DFT results

formula & symmetry & case & theory & intragrain lattice thermal conductivity along a for a grain size of 100 nm [W/m·K] & grain-interior phonon thermal conductivity parallel to b at 100 nm grain size [W/m·K] & κ_L along c in a single 100 nm grain [W/m·K] \\
\hline
BaP & Pbca & at 600 K & r²SCAN+rVV10 & 1.2 & 1.1 & 0.66 \\
YAl2N3 & Cmc2_1 & temp. 600 K & DFT (r2SCAN) & 4.7 & 4.7 & 6.9 \\